{"compound": "H2MnOCl2", "space_group": "Pnma", "system": "P substituting for O, 25% P", "method": "SCAN", "remark": "doubtful: the moment doesn't fit the electron count, so bands are partly filled on this k-mesh", "total spin moment per cell [μ_B]": 20.2, "maximum site-projected spin moment [μ_B]": 4.545}
{"compound": "cubic GdCu4In", "space_group": "F-43m", "system": "neutral vacant Gd site, 24-atom simulation cell", "method": "r2SCAN", "remark": "doubtful", "total spin moment per cell [μ_B]": 21.48, "maximum site-projected spin moment [μ_B]": 6.830}
{"compound": "CsO3Cl", "space_group": "R3m", "system": "Te substituting for Cl, 1 in 7", "method": "PBEsol", "total spin moment per cell [μ_B]": 1, "maximum site-projected spin moment [μ_B]": 0.185}
{"compound": "rhombohedral RbKSr2I6", "space_group": "R3", "system": "neutral vacant Sr site (site 2 of 2), 30-atom simulation cell", "method": "r2SCAN", "total spin moment per cell [μ_B]": 2, "maximum site-projected spin moment [μ_B]": 0.296}
{"compound": "tetragonal AgInS2", "system": "Zr substituting for In, 1 out of 8", "method": "EV93", "total spin moment per cell [μ_B]": 0.910, "maximum site-projected spin moment [μ_B]": 0.480}
{"compound": "trigonal In2Al9GeAs2Sb10", "space_group": "P3m1", "system": "pair in the middle configuration", "method": "HSE06", "remark": "doubtful", "total spin moment per cell [μ_B]": 0.500, "maximum site-projected spin moment [μ_B]": 0.048}
{"compound": "powellite (CaMoO4)", "system": "Cr substituting for Ca, 1 out of 4", "method": "TM", "total spin moment per cell [μ_B]": 4, "maximum site-projected spin moment [μ_B]": 3.590}
{"compound": "wolframite-type NiMoO4", "space_group": "P2/c", "system": "Pt substituting for Mo, 1 in 4", "method": "MGGAC", "total spin moment per cell [μ_B]": 5.986, "maximum site-projected spin moment [μ_B]": 1.444}
{"compound": "ε-InSe", "system": "Ta substituting for Se (site 2 of 2), 1 out of 16", "method": "LDA", "remark": "doubtful", "total spin moment per cell [μ_B]": 0.285, "maximum site-projected spin moment [μ_B]": 0.095}
{"compound": "BeCdGeO4", "space_group": "I-4", "system": "In substituting for Ge, 1 in 5", "method": "r2SCAN", "total spin moment per cell [μ_B]": 1, "maximum site-projected spin moment [μ_B]": 0.159}
{"compound": "orthorhombic MgGeN2", "space_group": "Pna21", "system": "Co substituting for Ge, 12.5% Co", "method": "LDA", "total spin moment per cell [μ_B]": 4.999, "maximum site-projected spin moment [μ_B]": 2.837}
{"compound": "epsilon-In2S3", "system": "Bi substituting for S, 1 out of 18", "method": "PBEsol", "remark": "doubtful", "total spin moment per cell [μ_B]": 0.099, "maximum site-projected spin moment [μ_B]": 0.028}
{"compound": "orthorhombic SnGe3O8", "space_group": "Pmmm", "system": "Al substituting for Ge (site 3 of 3), 1 out of 9", "method": "PBEsol", "remark": "doubtful", "total spin moment per cell [μ_B]": 0.134, "maximum site-projected spin moment [μ_B]": 0.017}
{"compound": "MgO2", "space_group": "Pa-3", "system": "B substituting for O, 3.12% B", "method": "LAK", "total spin moment per cell [μ_B]": 1, "maximum site-projected spin moment [μ_B]": 0.137}
{"compound": "triclinic Pb7Bi4Se13", "space_group": "P-1", "system": "neutral Se on the Bi site (site 1 of 2), 48-atom simulation cell", "method": "PBEsol", "remark": "doubtful", "total spin moment per cell [μ_B]": 0.085, "maximum site-projected spin moment [μ_B]": 0.020}
{"compound": "monoclinic InTe", "space_group": "C2/m", "system": "neutral vacant In site (site 1 of 3), 36-atom simulation cell", "method": "rVV10", "remark": "doubtful", "total spin moment per cell [μ_B]": 0.492, "maximum site-projected spin moment [μ_B]": 0.090}
{"compound": "Mg3Cd5Te8", "space_group": "Pm", "system": "neutral Mg vacancy (site 3 of 3), 32-atom cell", "method": "TM", "total spin moment per cell [μ_B]": 1.989, "maximum site-projected spin moment [μ_B]": 0.313}
{"compound": "CdGa2Se2Te2", "space_group": "P1", "system": "Ge substituting for Ga (site 1 of 2), 1 in 10", "method": "PBEsol", "remark": "doubtful: the moment doesn't fit the electron count, so bands are partly filled on this k-mesh", "total spin moment per cell [μ_B]": 0.893, "maximum site-projected spin moment [μ_B]": 0.123}
{"compound": "Ni2SiO4", "space_group": "Fd-3m", "system": "Ag substituting for Si, 1 in 4", "method": "r2SCAN", "total spin moment per cell [μ_B]": 13, "maximum site-projected spin moment [μ_B]": 1.615}
{"compound": "RbCuCl3", "space_group": "C2/c", "system": "neutral Cl interstitial, 40-atom cell", "method": "PBEsol", "remark": "doubtful", "total spin moment per cell [μ_B]": 6.966}
{"compound": "triclinic MnSnF6", "space_group": "P-1", "system": "Cu substituting for Mn, 1 out of 4", "method": "BEEF-vdW", "total spin moment per cell [μ_B]": 4.076, "maximum site-projected spin moment [μ_B]": 4.566}
{"compound": "tetragonal Cs2Sr2PAs", "space_group": "P4mm", "system": "neutral vacant Cs site (next to 1 P), 24-atom simulation cell", "method": "r2SCAN+rVV10", "total spin moment per cell [μ_B]": 0.925, "maximum site-projected spin moment [μ_B]": 0.064}
{"compound": "tetragonal TiS2", "space_group": "I41/amd", "system": "Ru substituting for Ti, 1 out of 8", "method": "WC", "remark": "doubtful: the moment doesn't fit the electron count, so bands are partly filled on this k-mesh", "total spin moment per cell [μ_B]": 1.075, "maximum site-projected spin moment [μ_B]": 0.566}
{"compound": "rhombohedral In3GaO6", "space_group": "R-3", "system": "Zn substituting for Ga (site 2 of 2), 1 out of 4", "method": "r2SCAN", "total spin moment per cell [μ_B]": 1, "maximum site-projected spin moment [μ_B]": 0.125}